Computed values

Q: What does DFT-r2SCAN give for InScBi (P4/nmm) (on the lattice of MgScBi)?
A: The electronic density of states near the Fermi level (within about 0.2 eV) is 0.776 states/eV per atom.

Task: estimate the DFT-HSE06 result for BaZrTeO$_{6}$ (P-31c).
Answer: theoretical E$_{g}$^dir 4.66 eV and theoretical band gap with SOC 4.65 eV

Task: estimate the DFT (LDA) result for AgZnGa (P3m1).
Answer: electronic density of states near the Fermi level (within about 0.2 eV) 0.313 states/eV per atom and mean Fermi speed 10.24 10⁵ m/s

Q: What does DFT-r2SCAN give for LuScO$_{2}$ (R-3m)?
A: The plasma energy is 1.51 eV, the root-mean-square Fermi velocity is 2.87 ×10⁵ m/s, the bulk resistivity × electron mean free path is 67.8 ×10⁻¹⁶ Ω m², the lowest Drude plasma frequency is 0.62 eV, the ω$_{p}$,max is 1.80 eV and the resistivity–mean free path product along the best axis is 49.0 ×10⁻¹⁶ Ω m².

Q: What does DFT-r2SCAN give for tetragonal Nb$_{4}$N$_{3}$?
A: The ρ$_{a}$(300 K) is 33 μΩ-cm and the c-axis resistivity at 300 K is 44 μΩ-cm.
As measured, NbN0.75 (alloy) has a resistivity of 109 μΩ cm (300 K).

Q: What does r2SCAN+rVV10 give for FeNb$_{2}$S$_{6}$ (C2/m)?
A: The density is 4.17 g cm⁻³.

Task: estimate the r2SCAN, for the best-conducting or the mean polarisation result for Y$_{7}$In$_{3}$N$_{2}$ (Cmmm) (remark: above a zero of ε1 at 0.43 eV that is too damped to count).
Answer: energy ħω_pl of the lowest plasma resonance (highest-conductivity or mean polarisation) 8.41 eV

Q: What does r2SCAN with HSE06 band edges give for Vac$_{O}$ in aluminum vanadate (AlVO$_{4}$) (I-4) (in the growth that favours it most) (remark: further charges may be stable)?
A: The formation energy at the VBM for charge state +2 is 0.94 eV, the formation energy at the VBM for charge state +1 is 1.25 eV, the formation energy at the VBM for charge state 0 is 4.06 eV and the formation energy at the VBM for charge state -1 is 9.26 eV.

Task: estimate the r2SCAN+rVV10 result for SrZnBr$_{4}$ (I4$_{1}$/a).
Answer: effective hole mass parallel to the ab plane 1.9 m_0 and hole mass parallel to the c-axis 17 m_0

Task: estimate the r2SCAN+rVV10 result for FeIr$_{2}$Rh(100) surface (I4/mmm) (3.8 Å film).
Answer: net magnetic moment μ 1.03 μB/atom

Q: What does DFT-r2SCAN give for HfSn2O6 (P42/mnm)?
A: The high-frequency dielectric constant ε$_{∞}$ (r2SCAN) is 4.14.

Q: What does SevenNet-0+D3(BJ) (machine-learned potential) give for beta-oxygen (R-3m) (+2% biaxial strain in the (0001) plane, other dimensions held) (remark: doubtful: it relaxed to a cell whose proportions differ from the given one's by over 8%)?
A: The E(ε) − E(0) is 1.386 meV/atom and the half-trace of the in-plane stress tensor (compression negative) is 0.560 GPa.

Q: What does DFT-r2SCAN give for a neutral Y vacancy in 2H-YCuO2 (P63/mmc) (Y-rich)?
A: The formation energy before geometry optimization is 13.00 eV and the Δμ$_{tot}$ is 3 Bohr magnetons.

Task: estimate the DD-RSH-CAM result for Mg$_{In}$ in CuInW$_{2}$O$_{8}$ (C2/c).
Answer: (0/-) level relative to the valence band maximum 1.97 eV and (0/-) level's depth below the conduction band minimum 0.54 eV

Task: estimate the HSE06 + SOC result for titanium trisulfide (TiS$_{3}$) (Cmcm).
Answer: intrinsic conductivity normalised by the relaxation time τ at 600 K 0.00031 ×10¹⁸ per Ω m s and intrinsic conductivity normalised by the relaxation time τ at 900 K 0.014 ×10¹⁸ per Ω m s

Task: estimate the DFT-r2SCAN result for RuIr2 (Immm).
Answer: compression modulus 368 GPa

Q: What does r2SCAN+rVV10 give for SrMo$_{6}$Te$_{8}$ (R-3)?
A: The Re(ε) at 633 nm is 18 and the imaginary part of the dielectric function at 633 nm is 8.4.

Task: estimate the DFT-PBEsol result for Ba$_{4}$PI$_{4}$Br (C2/m) (+0.8% biaxial strain in the (100) plane).
Answer: lowest q = 0 optical phonon frequency ν$_{opt}$ (minus sign if imaginary) 15.97 cm-1, direction-averaged optical dielectric constant 4.246 and n$_{∞}$ (orientational average) 2.061

Q: What does DFT-r2SCAN give for ZrTaGa$_{2}$ (Pnma)?
A: The Zr 4d PDOS at E$_{F}$ (states/eV/Zr atom) is 0.60, the Ta 5d PDOS at E$_{F}$ (states/eV/Ta atom) is 0.63, the Ga 4s PDOS at E$_{F}$ (states/eV/Ga atom) is 0.014 and the Ga 4p PDOS at E$_{F}$ (states/eV/Ga atom) is 0.15.

Q: What does DFT-HSE06 give for CaFeSn2O6 (P42/nmc)?
A: The maximum magnitude of the atomic-sphere moment μ(Fe) is 3.46 Bohr magnetons.

Q: What does BEEF-vdW give for InGeTe$_{2}$ (R-3m)?
A: The theoretical bandgap energy is 0.00 eV.

Task: estimate the DFT-r2SCAN result for TaNb$_{3}$In (C2/m).
Answer: theoretical band gap with SOC 0.00 eV

Q: What does DFT-r2SCAN give for Sr$_{2}$Ir$_{4}$Ge$_{3}$As (P-4m2)?
A: The main component V$_{zz}$ of the EFG tensor at Sr is 1.28 ×10²¹ V/m², the asymmetry parameter η of the Sr EFG tensor is 0.90, the Sr NQCC (absolute value) is 9.42 MHz, the highest ν$_{NQR}$(Sr) is 1.46 MHz, the main component V$_{zz}$ of the EFG tensor at As is -7.64 ×10²¹ V/m² and the asymmetry parameter η of the As EFG tensor is 0.00.

Task: estimate the evGW@r2SCAN result for InGa$_{3}$Sb$_{4}$ (P-43m).
Answer: theoretical bandgap energy 0.58 eV
As measured, Ga0.75In0.25Sb (alloy, F-43m) has a band gap of 0.5 eV (polycrystal, 300 K, electrical and optical).

Task: estimate the DFT-r2SCAN result for Mn$_{3}$NiPd$_{12}$ (P4/mmm).
Answer: Mn 3d PDOS at E$_{F}$ (states/eV/Mn atom) 0.16, Ni 3d PDOS at E$_{F}$ (states/eV/Ni atom) 2.16 and Pd 4d PDOS at E$_{F}$ (states/eV/Pd atom) 0.80

Q: What does DFT-r2SCAN give for the (112) surface of Pd3S (Cmcm) (ending in Pd over S, Pd and 2 Pd)?
A: The half the trace of the surface stress tensor (tensile positive) is 0.5 N/m.

Q: What does PBEsol+DMFT give for neutral V$_{Ga}$ (next to 6 Ga, 4 Hf and 2 Mo) in Hf$_{2}$MoGa$_{5}$ (I4/mmm) (32-atom cell)?
A: The highest long-lived on-site d-electron moment in the paramagnetic (PM) phase is 0.160 Bohr magnetons and the largest equal-time local magnetic moment of any d shell is 1.741 Bohr magnetons.

Q: What does r2SCAN+U+rVV10 give for Fe(CO$_{3}$)(SO$_{4}$) (P-1)?
A: The θ$_{CW}$ is -57 K.

Task: estimate the DFT-PBEsol result for Sr$_{2}$ScSbO$_{6}$ (Fm-3m).
Answer: static dielectric constant ε$_{0}$ 44.9
In the lab, Sr2ScSbO6 (tetragonal) shows a static permittivity of 12.5 (at 1 MHz).

Q: What does r2SCAN+U give for ZnCrF$_{6}$ (R-3)?
A: The Cr magnetic moment is 1.65 Bohr magnetons.

Q: What does DFT-HSE06 give for WFe$_{3}$Si$_{2}$ (P4/mmm) (+0.75% uniaxial strain along [100])?
A: The lowest q = 0 optical phonon frequency ν$_{opt}$ (minus sign if imaginary) is 130.4 cm-1.

Q: What does r2SCAN+U+rVV10 give for NaLi2MnBr6 (P1)?
A: The electron effective mass is 2.80 m_0.